Simulation summary

- SrCu₂GeSe₄ (Ama2), substitutional Co impurity at the Cu site: r²SCAN with HSE06 band edges (remark: further charges may be stable) (0/+) thermodynamic transition level above the valence band edge 0.75 eV, (0/+) thermodynamic transition level below the conduction band edge 0.95 eV
- amorphous Nb2O5, Pb on Nb's site, mean over sites: HSE06 hybrid DFT (remark: this method failed its lab check; a learned potential made the glass) (3-/-) thermodynamic transition level above the valence band edge 2.36 eV, (3-/-) thermodynamic transition level below the conduction band edge 1.96 eV, (3-/0) thermodynamic transition level above the valence band edge 1.98 eV, (3-/0) thermodynamic transition level below the conduction band edge 2.33 eV
- Ge(SeO3)2 (Pa-3), interstitial O: DD-RSH-CAM (remark: further charges may be stable) (0/+) thermodynamic transition level above the valence band edge 2.60 eV, (0/+) thermodynamic transition level below the conduction band edge 4.35 eV, (2-/0) thermodynamic transition level above the valence band edge 4.92 eV, (2-/0) thermodynamic transition level below the conduction band edge 2.03 eV
- beta-tellurium(VI) oxide, substitutional Ni impurity at the Te site: HSE06 hybrid DFT (-/3+) thermodynamic transition level above the valence band edge 1.14 eV, (-/3+) thermodynamic transition level below the conduction band edge 1.79 eV, (2-/-) thermodynamic transition level above the valence band edge 1.53 eV, (2-/-) thermodynamic transition level below the conduction band edge 1.40 eV
- BeZnSi₂As₄ (I4̄), substitutional C impurity at the As site: HSE06 hybrid DFT (-/0) thermodynamic transition level above the valence band edge 0.05 eV, (-/0) thermodynamic transition level below the conduction band edge 1.71 eV
- Ca₃VN₃ (Cmcm), vacant vanadium site: r²SCAN with HSE06 band edges (2+/3+) thermodynamic transition level above the valence band edge 0.41 eV, (2+/3+) thermodynamic transition level below the conduction band edge 1.47 eV
- amorphous hafnium-silicon-oxygen (16.7 at.% Hf, 16.7 at.% Si and 66.7 at.% O), H interstitial, avg. over sites: r2SCAN meta-GGA (remark: the same calculation in HSE06 failed its lab check; a learned potential made the glass) (0/+) thermodynamic transition level above the valence band edge 4.26 eV, (-/0) thermodynamic transition level above the valence band edge 2.00 eV, (-/+) thermodynamic transition level above the valence band edge 3.13 eV
- arsenopyrite-type RhP2 (P21/c), O on P's site, site 4e at 0.34 0.62 0.13: r²SCAN with HSE06 band edges (remark: further charges may be stable) (0/+) thermodynamic transition level above the valence band edge 0.53 eV, (0/+) thermodynamic transition level below the conduction band edge 0.29 eV
- YOF (P21/c), interstitial Y: r²SCAN with HSE06 band edges (remark: further charges may be stable) (2-/0) thermodynamic transition level above the valence band edge 5.96 eV, (2-/0) thermodynamic transition level below the conduction band edge 0.70 eV, (3-/2-) thermodynamic transition level above the valence band edge 6.60 eV, (3-/2-) thermodynamic transition level below the conduction band edge 0.06 eV
- CaB5O8(OH)·H2O (P21/c), F on O's site, site 4e at 0.21 0.07 0.07: r²SCAN+rVV10 with HSE06 band edges (-/+) thermodynamic transition level above the valence band edge 3.81 eV, (-/+) thermodynamic transition level below the conduction band edge 3.52 eV
- CdBeTe₂ (I4̄2d), H interstitial: HSE06 hybrid DFT (-/+) thermodynamic transition level above the valence band edge 1.02 eV, (-/+) thermodynamic transition level below the conduction band edge 1.71 eV
- strontium selenite (SrSeO₃) (P2₁/c), vacant Sr site: HSE06 hybrid DFT (remark: further charges may be stable) (0/2+) thermodynamic transition level above the valence band edge 0.66 eV, (0/2+) thermodynamic transition level below the conduction band edge 5.22 eV, (2-/0) thermodynamic transition level above the valence band edge 1.07 eV, (2-/0) thermodynamic transition level below the conduction band edge 4.82 eV
- ordered Cd₀.₅Zn₀.₅S (P4̄m2), vacant Zn site: r²SCAN with HSE06 band edges (remark: further charges may be stable) (0/2+) thermodynamic transition level above the valence band edge 0.54 eV, (0/2+) thermodynamic transition level below the conduction band edge 2.01 eV, (2-/-) thermodynamic transition level above the valence band edge 1.16 eV, (2-/-) thermodynamic transition level below the conduction band edge 1.38 eV
- Ba2CaAl2As4 (C2/m), Pm on Ca's site: r²SCAN+rVV10 with HSE06 band edges (remark: 4f levels left out) (0/+) thermodynamic transition level above the valence band edge 0.82 eV, (0/+) thermodynamic transition level below the conduction band edge 0.02 eV
- gallium orthoniobate (GaNbO₄) (C2/m), substitutional Si impurity at the Ga site: HSE06 hybrid DFT (remark: further charges may be stable) (0/+) thermodynamic transition level above the valence band edge 4.53 eV, (0/+) thermodynamic transition level below the conduction band edge 0.60 eV
- stannite CuZn₂InS₄, substitutional Al impurity at the Zn site: DD-RSH-CAM (0/+) thermodynamic transition level above the valence band edge 2.68 eV, (0/+) thermodynamic transition level below the conduction band edge 0.03 eV
- C (Fd-3m), vacancy of C next to a vacancy of C: HSE06 hybrid DFT (+/2+) thermodynamic transition level above the valence band edge 0.30 eV, (+/2+) thermodynamic transition level below the conduction band edge 5.01 eV, (0/+) thermodynamic transition level above the valence band edge 1.00 eV, (0/+) thermodynamic transition level below the conduction band edge 4.31 eV, (-/0) thermodynamic transition level above the valence band edge 2.33 eV, (-/0) thermodynamic transition level below the conduction band edge 2.97 eV
- alpha-Al2O3 (R-3c), C on O's site next to Zr on Al's site: r2SCAN meta-GGA (remark: C_O–Zr_Al(-2) is lower with its parts further apart; C_O–Zr_Al(-2) has rearranged away from the named sites; the host may rearrange around C_O–Zr_Al(-2)) (2-/-) thermodynamic transition level above the valence band edge 6.85 eV
- monoclinic zirconium oxide (P2₁/c), Ca–Ta complex (Ca_Zr–Ta_Zr): HSE06 hybrid DFT (2-/-) thermodynamic transition level above the valence band edge 4.95 eV, (2-/-) thermodynamic transition level below the conduction band edge 0.26 eV
- α-quartz silicon(IV) oxide, C–H complex (C_Si–Hᵢ): PBE0 (-/+) thermodynamic transition level above the valence band edge 5.35 eV
- ordered ZnSe₀.₂₅S₀.₇₅ (R3m), S on the Zn site, site 3a: 0 0 0.5: HSE06 hybrid DFT (remark: further charges may be stable) (0/+) thermodynamic transition level above the valence band edge 0.34 eV, (0/+) thermodynamic transition level below the conduction band edge 2.38 eV, (-/0) thermodynamic transition level above the valence band edge 1.55 eV, (-/0) thermodynamic transition level below the conduction band edge 1.17 eV, (2-/-) thermodynamic transition level above the valence band edge 1.65 eV, (2-/-) thermodynamic transition level below the conduction band edge 1.07 eV
- Sr₂Bi₂O₂S₃ (C2/m), substitutional N impurity at the O site: r²SCAN with HSE06 band edges (0/3+) thermodynamic transition level above the valence band edge 0.21 eV, (0/3+) thermodynamic transition level below the conduction band edge 1.86 eV, (-/0) thermodynamic transition level above the valence band edge 0.56 eV, (-/0) thermodynamic transition level below the conduction band edge 1.51 eV
- BaAs₂O₆ (C2/c), substitutional F impurity at the O site, Wyck. 8f, x/a = 0.18, y/b = 0.38, z/c = 0.04: HSE06 hybrid DFT (-/+) thermodynamic transition level above the valence band edge 3.19 eV, (-/+) thermodynamic transition level below the conduction band edge 1.81 eV
- Bi₂O₂(SO₄) (C2/c), substitutional Zr impurity at the Bi site: r²SCAN with HSE06 band edges (remark: further charges may be stable) (-/+) thermodynamic transition level above the valence band edge 3.47 eV, (-/+) thermodynamic transition level below the conduction band edge 0.57 eV